First-principles data

| crystal | space group | functional | result |
|---|---|---|---|
| C9H11AlO2Se | P-1 | r2SCAN+rVV10 | elastic constant (C24) 1.5 GPa; elastic constant (C25) 0.0 GPa; elastic constant (C26) -0.4 GPa; elastic constant (C34) -2.4 GPa; elastic constant (C35) -1.8 GPa; elastic constant (C36) 0.3 GPa |
| VCeOTe2 | C2/m | r2SCAN | elastic constant (C46) 13.8 GPa |